Calculated properties

perturbation theory (r2SCAN) predicts that Bi2SeS2 (R-3m) has an AMSET input high-frequency relative permittivity of 12.9.

perturbation theory (r2SCAN) predicts that SnCoPa (F-43m) (temperature: 900, bands: hse06, carriers: holes, doping: 19) has an AMSET input high-frequency relative permittivity of 28.7.

perturbation theory (r2SCAN) predicts that CuLa3GeSe7 (P63) has an AMSET input high-frequency relative permittivity of 8.0.

perturbation theory (r2SCAN) predicts that Ga2SiTe (I-42d) (temperature: 600, bands: hse06, carriers: holes, doping: 19) has an AMSET input high-frequency relative permittivity of 12.2.

perturbation theory (r2SCAN) predicts that BiRbS2 (R-3m) has an AMSET input high-frequency relative permittivity of 6.9.

perturbation theory (r2SCAN) predicts that InSbSe3 (C2/m) (temperature: 600, bands: hse06, carriers: electrons, doping: 19) has an AMSET input high-frequency relative permittivity of 10.9.

perturbation theory (r2SCAN) predicts that Te8S (C2) (temperature: 300, bands: hse06, carriers: holes, doping: 19) has an AMSET input high-frequency relative permittivity of 25.8.